Ba5SrAg3 [C2/m, No. 12] / r2SCAN meta-GGA / product of resistivity and electron mean free path along the least favourable axis 41.4 ×10⁻¹⁶ Ω m²
Hf4FeP [P4/mcc, No. 124] / r2SCAN meta-GGA / product of resistivity and electron mean free path along the least favourable axis 28.3 ×10⁻¹⁶ Ω m² / degree of spin polarization of the current 13 %
TbRu2CP [Cmcm, No. 63] / r2SCAN meta-GGA / product of resistivity and electron mean free path along the least favourable axis 33.5 ×10⁻¹⁶ Ω m²
Cu5Au7 [C2/m] / r2SCAN meta-GGA / product of resistivity and electron mean free path along the least favourable axis 11.2 ×10⁻¹⁶ Ω m²
V2Ir3Pt [Cmmm, No. 65] / r2SCAN meta-GGA / product of resistivity and electron mean free path along the least favourable axis 13.0 ×10⁻¹⁶ Ω m² / degree of spin polarization of the current 18 %
Ag8In [I4/mmm] / r2SCAN meta-GGA / product of resistivity and electron mean free path along the least favourable axis 10.8 ×10⁻¹⁶ Ω m²
Ba3LaSb2O9 [P-3m1] / r2SCAN meta-GGA / product of resistivity and electron mean free path along the least favourable axis 558 ×10⁻¹⁶ Ω m²
Zr4Co3Zn [Pmm2] / r2SCAN meta-GGA / product of resistivity and electron mean free path along the least favourable axis 39.6 ×10⁻¹⁶ Ω m²